Computed values

With r²SCAN, we obtain for AcRuO3 [Pm-3m] (remark: the magnetic order is undecided) a net moment of 0.00 μB/formula unit. Calculations on Co6Ge2Si [P-62m] with optB88-vdW (remark: another spin order may be lower) yield a net moment of 5.20 μB/formula unit. With r²SCAN, we obtain for Ba2PdGe3 [P6/mmm] a net moment of 0.00 μB/formula unit. With HSE06, we obtain for Mg₃ZnS₄ [#31] a net moment of 0.00 μB/formula unit. With r2SCAN+rVV10, we obtain for LaScTe2 [R3m] a net moment of 0.00 μB/formula unit. Calculations on Fe₄Ni₅ [#139] with r²SCAN yield a net moment of 15.46 μB/formula unit. With r²SCAN, we obtain for rhombohedral PbNb2O6 [R3m] a net moment of 0.00 μB/formula unit. With r²SCAN, we obtain for Bi₂Zr₆O₁₅ [#2] a net moment of 0.00 μB/formula unit. With r²SCAN, we obtain for NbMoCH [#119] a net moment of 0.00 μB/formula unit. With r²SCAN, we obtain for RbHfAsS [P21/m] a net moment of 0.00 μB/formula unit. Calculations on Pb₂ThGe₂O₈ [#166] with r2SCAN+rVV10 yield a net moment of 0.00 μB/formula unit. Calculations on Cs₃Mn₈O₁₇ [#12] with PBE+U (remark: another spin order may be lower) yield a net moment of 25.00 μB/formula unit. Calculations on Rb₂CuAuCl₆ [#139] with r2SCAN+D3 yield a net moment of 0.00 μB/formula unit. Calculations on BaSr₂O₃ [#70] with r²SCAN yield a net moment of 0.00 μB/formula unit. Calculations on Mg₁₆S₁₅Br [#217] with PBEsol yield a net moment of 0.00 μB/formula unit. With rVV10, we obtain for cubic FeV₂O₄ a net moment of 0.00 μB/formula unit.